{"compound": "tetragonal Tb₄Se₅", "space_group": "I4/m, no. 87", "method": "r2SCAN+rVV10", "remark": "4f moments left out", "total magnetic moment [μB/formula unit]": 0.00}
{"compound": "trigonal Al₃InSb₄", "space_group": "P3m1, no. 156", "method": "r²SCAN", "total magnetic moment [μB/formula unit]": 0.00}
{"compound": "triclinic Pd₂Ni₆PtFeMn₂", "space_group": "P1, no. 1", "method": "r2SCAN+rVV10", "remark": "another spin order may be lower", "total magnetic moment [μB/formula unit]": 16.04}
{"compound": "NaBa3Ge4", "space_group": "Pmmn", "method": "r²SCAN", "total magnetic moment [μB/formula unit]": 0.00}
{"compound": "hexagonal VSSe", "space_group": "P6̄m2, no. 187", "method": "PBE+D3(BJ)", "remark": "another spin order may be lower", "total magnetic moment [μB/formula unit]": 0.76}
{"compound": "rhombohedral SnCo₈Ta₃", "space_group": "R3m, no. 160", "method": "r²SCAN", "remark": "another spin order may be lower", "total magnetic moment [μB/formula unit]": 10.96}
{"compound": "CsKFe4O7", "space_group": "F-43m", "method": "r2SCAN+U", "total magnetic moment [μB/formula unit]": 0.00}
{"compound": "rhombohedral Cu₃LiK₆Si₂As₆", "space_group": "R32, no. 155", "method": "r2SCAN+rVV10", "total magnetic moment [μB/formula unit]": 0.00}
{"compound": "rhombohedral Al₇Ag₂Ca₃", "space_group": "R3̄m, no. 166", "method": "r²SCAN", "total magnetic moment [μB/formula unit]": 0.00}
{"compound": "Fe3CuN", "space_group": "Pm-3m", "method": "GGA-PBE", "total magnetic moment [μB/formula unit]": 6.96}
{"compound": "BiBO3", "space_group": "P21/c", "method": "r2SCAN+rVV10", "total magnetic moment [μB/formula unit]": 0.00}
{"compound": "Mg5PbBi2", "space_group": "I-4m2", "method": "r²SCAN", "total magnetic moment [μB/formula unit]": 0.00}
{"compound": "triclinic In₃ZnAsSe₄", "space_group": "P1, no. 1", "method": "HSE", "total magnetic moment [μB/formula unit]": 0.00}
{"compound": "tetragonal Au₃Mn₂", "space_group": "I4/mmm, no. 139", "method": "optB88-vdW", "remark": "other calculations of this phase find no net moment", "total magnetic moment [μB/formula unit]": 8.14}
{"compound": "tetragonal RbCsTe₂", "space_group": "P4/mmm, no. 123", "method": "r²SCAN", "total magnetic moment [μB/formula unit]": 0.00}
{"compound": "Ag2MnSiSe4", "space_group": "I-4", "method": "PBEsol+U", "total magnetic moment [μB/formula unit]": 0.00}
{"compound": "defect chalcopyrite zinc gallium telluride", "method": "HSE", "total magnetic moment [μB/formula unit]": 0.00}
{"compound": "orthorhombic PtRh₂V", "space_group": "Amm2, no. 38", "method": "r²SCAN", "total magnetic moment [μB/formula unit]": 0.00}
{"compound": "alpha-lithium gallate", "space_group": "R3̄m, no. 166", "method": "GGA-PBE", "total magnetic moment [μB/formula unit]": 0.00}
{"compound": "triclinic VNbO₄F₂", "space_group": "P1, no. 1", "method": "r2SCAN+rVV10", "total magnetic moment [μB/formula unit]": 0.00}
{"compound": "hexagonal Si₄O₇Te", "space_group": "P6̄2c, no. 190", "method": "r²SCAN", "total magnetic moment [μB/formula unit]": 0.00}
{"compound": "Co3Ni4Ag", "space_group": "P2/m", "method": "WC", "remark": "another spin order may be lower", "total magnetic moment [μB/formula unit]": 7.66}
{"compound": "orthorhombic bismuth manganite", "method": "r2SCAN+U", "total magnetic moment [μB/formula unit]": 4.0}
{"compound": "rhombohedral GdCs₃I₆", "space_group": "R3̄, no. 148", "method": "GGA-PBE", "total magnetic moment [μB/formula unit]": 7.0}